{"compound": "cubic HfPt7", "space_group": "Fm-3m", "method": "DFT-PBEsol", "volume of the conventional unit cell (Z = 4) [Å³]": 493.1}
{"compound": "orthorhombic VGeO4", "space_group": "Pmmn", "method": "DFT-PBEsol", "cell volume (Z = 4) [Å³]": 230.1}
{"compound": "trigonal SnGeO4", "space_group": "P321", "method": "DFT-r2SCAN", "unit cell volume [Å³]": 245.9, "number of formula units Z": 2}
{"compound": "orthorhombic BeSnPAs", "space_group": "I212121", "method": "PET-OMat-S (machine-learned potential)", "unit cell volume (16 atoms) [Å³]": 342.5}